{"compound": "tetragonal ruthenium(IV) sulfide", "space_group": "P42/mnm", "method": "r²SCAN", "volume of the unit cell [Å³]": 104.0, "number of atoms in the cell": 6}
{"compound": "CsInF3", "space_group": "Fm-3m", "method": "r²SCAN+rVV10", "volume of the unit cell (Z = 8) [Å³]": 810.0}
{"compound": "trigonal WMoNi3Al7 intermetallic", "space_group": "P312", "method": "EAM (force field)", "remark": "doubtful: it relaxed to a cell whose proportions differ from the given one's by over 8%", "volume of the unit cell [Å³]": 182.7, "number of atoms in the cell": 12}
{"compound": "ZrAs", "space_group": "R3m", "method": "LAK", "volume of the unit cell (hexagonal axes, 12 atoms) [Å³]": 253.3}
{"compound": "Au4MoTe4", "space_group": "P-1", "method": "r²SCAN+rVV10", "volume of the unit cell [Å³]": 1278, "number of formula units Z": 6, "volume per atom [Å³]": 23.66}
{"compound": "cubic HfNbCl6 (hafnium niobium chloride)", "space_group": "Fm-3m", "method": "RPBE", "volume of the unit cell [Å³]": 968.2, "number of atoms in the cell": 32}
{"compound": "orthorhombic Sc2ZnAl3 intermetallic", "space_group": "Pmm2", "method": "MACE-MPA-0 (machine-learned potential)", "volume of the unit cell [Å³]": 108.7, "number of formula units Z": 1, "volume per atom [Å³]": 18.11}
{"compound": "monoclinic MgZn2O3 (magnesium zinc oxide)", "space_group": "Cc", "method": "r²SCAN", "volume of the unit cell [Å³]": 283.2, "number of formula units Z": 4}